With r²SCAN, we obtain for Zr6AsCl15 (#229) an energy above the ground-state hull of 0.0 meV atom⁻¹, a cohesive energy per atom of 4.58 eV/atom and a crystallographic density Dx of 3.54 g/cm3.
With LDA, we obtain for Nb5Ag (#65) a density of states N(E) averaged over approximately EF ± 0.2 eV of 0.964 states/eV per atom.
Calculations on Y2ScN3 (#164) (temperature: 600 K) with r²SCAN yield a Λ_median of heat-carrying phonons of 7.3 nm, a median velocity of the phonons responsible for heat conduction of 4.0 km s⁻¹ and a median relaxation time of heat-carrying phonons of 1.9 ps.
Calculations on LiMn2Cr3O8 (R3m) with r2SCAN+U shifted to the HSE06 gap yield a calculated absorption edge offset above Eg of 0.33 eV, an optical absorption edge at 10 μm⁻¹ (direct transitions only) of 3.33 eV, a direct absorption coefficient at 589 nm of 0.00 per μm and an ideal solar cell efficiency η (thickness L = 0.5 μm, direct absorption) of 9.5 %.
Calculations on platinum(111) in contact with Al-terminated γ-LiAlO2-structured lithium aluminate (101) with r2SCAN+rVV10 yield an equilibrium interfacial distance d0 of 1.90 Å.
With r²SCAN, we obtain for HoCuAl (#189) a R(450 nm) of 54 %, a R(550 nm) of 54 %, a R(633 nm) of 53 % and a R(650 nm) of 54 %.
Calculations on VMn2Co3Ge3 (Pnma) with r²SCAN (remark: the magnetic order is undecided) yield a net magnetization of 1.14 μ_B/atom.
With r2SCAN+rVV10, we obtain for Sr3BiN (#194) (temperature: 300 K) a Λ_median of heat-carrying phonons of 17 nm, a median velocity of the phonons responsible for heat conduction of 2.2 km s⁻¹ and a median relaxation time of heat-carrying phonons of 6.5 ps.
Calculations on Na2UGeTe4 (#10) with r2SCAN+rVV10 yield an energy above the ground-state hull of 37 meV atom⁻¹, a cohesive energy per atom of 3.62 eV/atom and a crystallographic density Dx of 5.88 g/cm3.
Calculations on MnF2 (manganese difluoride) (#62) with r2SCAN+U yield a net magnetization of 0.00 μ_B/atom.
Calculations on Fe4NiPd15 (#123) with r²SCAN yield a Fe 3d electron count per atom (filled states) of 6.3, an iron 3d band centre (filled states only, Fermi level at zero) of -4.08 eV, a Ni 3d electron count per atom (filled states) of 8.6, a nickel 3d band centre (filled states only, Fermi level at zero) of -2.35 eV, a Pd 4d electron count per atom (filled states) of 9.3 and a palladium 4d band centre (filled states only, Fermi level at zero) of -2.96 eV.
Calculations on inverse Heusler Fe2CoGe with r²SCAN yield a plasma frequency of 5.96 eV, a r.m.s. Fermi speed of 4.88 ×10⁵ m/s, a ρ0λ product of 8.50 ×10⁻¹⁶ Ω m² and a spin polarization of the current of 76 %.